First-principles data

Sr4PtAsO in I4mm was studied in r²SCAN+rVV10, where its permittivity at 633 nm (ε1) equals 11 and its permittivity at 633 nm (ε2) equals 5.8.

Within DFT-r2SCAN, rhombohedral Ti2Ta2NbC5 in R3m is found to have a permittivity at 633 nm (ε1) of 1.4 and a permittivity at 633 nm (ε2) of 9.4.

orthorhombic Ti6RhC4 in Cmcm was studied in DFT-r2SCAN, where its permittivity at 633 nm (ε1) equals 5.7 and its permittivity at 633 nm (ε2) equals 17.

cubic MgTiAg2 in Fm-3m was studied in DFT-r2SCAN, where its permittivity at 633 nm (ε1) equals -2.4 and its permittivity at 633 nm (ε2) equals 18.

Within DFT-r2SCAN, Mg6Ni16As7 in Fm-3m is found to have a permittivity at 633 nm (ε2) of 16.

LaCu4P3 in P4/mmm was studied in DFT-r2SCAN, where its permittivity at 633 nm (ε1) equals -2.9 and its permittivity at 633 nm (ε2) equals 8.5.

orthorhombic Y3MgAgAu2Al2 in Amm2 was studied in DFT-r2SCAN, where its permittivity at 633 nm (ε1) equals -2.1 and its permittivity at 633 nm (ε2) equals 20.

Within DFT-r2SCAN, monoclinic RhAuSb4 in P21/c is found to have a permittivity at 633 nm (ε1) of 5.1 and a permittivity at 633 nm (ε2) of 39.

LuTc2 Laves phase was studied in DFT-r2SCAN, where its permittivity at 633 nm (ε1) equals -9.9 and its permittivity at 633 nm (ε2) equals 31.

Within DFT-r2SCAN, tetragonal SrCa2SiO in P4/mmm is found to have a permittivity at 633 nm (ε1) of 8.5 and a permittivity at 633 nm (ε2) of 8.0.

Within DFT-r2SCAN, cubic MnAgZn2 in Fm-3m is found to have a permittivity at 633 nm (ε1) of -8.6 and a permittivity at 633 nm (ε2) of 6.7.

hexagonal Y3Ni2PdIn3 in P-62m was studied in DFT-r2SCAN, where its permittivity at 633 nm (ε1) equals 2.8 and its permittivity at 633 nm (ε2) equals 17.

orthorhombic Rh3Pd2Ga3 in Immm was studied in DFT-r2SCAN, where its permittivity at 633 nm (ε1) equals -5.1 and its permittivity at 633 nm (ε2) equals 21.

Within DFT-r2SCAN, Ta13Nb3 in Amm2 is found to have a permittivity at 633 nm (ε1) of -4.0 and a permittivity at 633 nm (ε2) of 7.4.

Sc2PtZn3 in Fmmm was studied in DFT-r2SCAN, where its permittivity at 633 nm (ε1) equals -7.7 and its permittivity at 633 nm (ε2) equals 15.

La2MgAg3 in P-3m1 was studied in DFT-r2SCAN, where its permittivity at 633 nm (ε1) equals -7.0 and its permittivity at 633 nm (ε2) equals 14.

trigonal Bi2SbTe3 in P-3m1 was studied in r²SCAN+rVV10, where its permittivity at 633 nm (ε1) equals -0.18 and its permittivity at 633 nm (ε2) equals 62.

Within DFT-r2SCAN, orthorhombic Sr3Au2Ga9 in Immm is found to have a permittivity at 633 nm (ε1) of -2.7 and a permittivity at 633 nm (ε2) of 25.

Mg5In6Bi in Immm was studied in DFT-r2SCAN, where its permittivity at 633 nm (ε1) equals -34 and its permittivity at 633 nm (ε2) equals 21.

rhombohedral Mg2Ir3Sn2 in R-3m was studied in DFT-r2SCAN, where its permittivity at 633 nm (ε1) equals 0.89 and its permittivity at 633 nm (ε2) equals 18.

orthorhombic PdPtAl in Pnma was studied in DFT-r2SCAN, where its permittivity at 633 nm (ε1) equals -4.2 and its permittivity at 633 nm (ε2) equals 21.

trigonal Pd2AuSn2 in P-3m1 was studied in DFT-r2SCAN, where its permittivity at 633 nm (ε1) equals -9.0 and its permittivity at 633 nm (ε2) equals 19.

tetragonal Sr2AgAu3As4 in P-4m2 was studied in DFT-r2SCAN, where its permittivity at 633 nm (ε1) equals 2.4 and its permittivity at 633 nm (ε2) equals 11.

orthorhombic La2PdAu in Amm2 was studied in DFT-r2SCAN, where its permittivity at 633 nm (ε1) equals -2.7 and its permittivity at 633 nm (ε2) equals 12.